Calculated properties

ScKSe2 (P-3m1, trigonal)
functional: HSE06
theoretical E_g^dir: 2.859 eV

Pt(001) deposited on TeO2(101) (paratellurite type)
functional: r2SCAN+rVV10 with HSE06 band edges
barrier height Φ_Bn: 2.12 eV

AlCuHf2 (P4/mmm, tetragonal)
functional: r2SCAN
Bader volume averaged over Hf sites: 16.7 Å³
Bader volume averaged over Cu sites: 17.4 Å³
Bader volume averaged over Al sites: 19.2 Å³

CdHg2F8 (P-1, triclinic)
functional: r2SCAN+rVV10 shifted to the HSE06 gap
refractive index n at 589 nm for polarisation normal to (100): 2.04
589 nm refractive index along an indicatrix axis inclined at 16° to b: 3.37
refractive index at 589 nm at 34° to the c axis: 5.59

sphalerite ZnTe, N-N pair (N_Te–N_Te)
functional: HSE06
remark: the host may rearrange around N_Te–N_Te(+2); shallow levels aren't counted
most positive stable charge state: 2 e

RuNi4Al5 (P4/mmm), +1.5% uniaxial strain along [001]
functional: OFR2
mean density of states in a window of roughly ±0.2 eV centred on E_F: 0.439 states/eV per atom

TbBi2O4Cl (P4/mmm)
functional: r2SCAN
mean net atomic charge of Tb from Bader analysis: 2.25 e
mean net atomic charge of Bi from Bader analysis: 1.89 e
mean net atomic charge of O from Bader analysis: -1.31 e
mean net atomic charge of Cl from Bader analysis: -0.78 e

ordered Hf0.5Zr0.5O2 (Pc, monoclinic), Y-Mg pair (Y_Hf–Mg_Hf), ordered arrangement of the alloy atoms
functional: HSE06
remark: the host may rearrange around Mg_Hf–Y_Hf(+1); Mg_Hf–Y_Hf can rearrange into a lower defect; the host may rearrange around Mg_Hf(+1); a lower state of Mg_Hf(+1) may be missing
E_b for Mg_Hf (q = +1) + Y_Hf (q = 0) → (Mg_Hf–Y_Hf) (q = +1) (energy released on pairing): 1.08 eV

GaInLi2Se4 (I-4, tetragonal), [001] axis strained by +3%, remaining dimensions unchanged
functional: PBEsol
theoretical E_g^dir: 1.789 eV

quartz (SiO2) (P3221, trigonal), Ga-B pair (Ga_Si–B_Si)
functional: r2SCAN
(-/2-) thermodynamic transition level above the valence band edge: 2.83 eV

In2MgSe4 (P-1, triclinic)
functional: r2SCAN+SOC
valence-band spin-splitting energy: 0.00 meV
valence-band spin-splitting strength α_v: 0.00 eV Å
spin-orbit-induced spin splitting in the conduction band: 0.00 meV
spin-splitting parameter α of the conduction band: 0.00 eV Å

La2Ge3Si (Imm2)
functional: r2SCAN
CIE 1976 lightness: 79
CIE 1976 a* coordinate: 3
colour coordinate b*: 6
chroma C*: 6